Computed values

r²SCAN+rVV10 shifted to the HSE06 gap run on triclinic C16H12Cl2N4Zn (No. 2) finished: refractive index in the long-wavelength limit = 1.88, optical dielectric constant = 3.54, refractive index at 589 nm = 1.97, optical birefringence (λ → ∞) = 0.285, 589 nm birefringence = 0.342, Abbe number = 11